Calculated properties

compound  symmetry  functional  remark  result
SrPbS$_2$  P4/mmm  vdW-DF-cx  -  cell volume 105.4 Å³; number of atoms in the cell 4
3R-AgAlO$_2$  -  DFT (r2SCAN)  -  cell volume (hexagonal axes, Z = 3) 132.1 Å³
Cu$_2$MnTi$_2$O$_8$  C2  r2SCAN+U  -  cell volume 277.7 Å³; number of formula units Z 2
SnSb$_2$Te  R3m  r2SCAN+rVV10  -  cell volume (hexagonal axes) 380.8 Å³; number of formula units Z 3
SiC  R3m  GFN1-xTB (tight binding)  doubtful: it relaxed to a cell whose proportions differ from the given one's by over 8%  cell volume (hexagonal axes, Z = 12) 291.2 Å³
NaPrTc$_2$O$_6$  R32  DFT (r2SCAN)  -  cell volume (hexagonal axes, 30 atoms) 355.8 Å³
K$_4$AuCl$_3$  Pm$\bar{3}$m  hybrid DFT (HSE06)  -  cell volume 272.2 Å³; number of formula units Z 1; volume per atom 34.03 Å³
antifluorite Mg$_2$Sn  -  LAK  -  cell volume 319.2 Å³; number of formula units Z 4
AgInOS  P21/c  GAM  -  cell volume 344.4 Å³; number of formula units Z 4
LaS$_{8}$ScTa$_{2}$  Cm, monoclinic  DFT-PBE  -  cell volume 590.1 Å³; number of formula units Z 2; volume per atom 24.59 Å³
TiAgAl$_2$  P4/mmm  DFT (r2SCAN)  -  cell volume 64.51 Å³; number of atoms in the cell 4
RuPtCoNi5  P4/mmm  SevenNet-0 (machine-learned potential)  -  cell volume (8 atoms) 95.36 Å³; volume per atom 11.92 Å³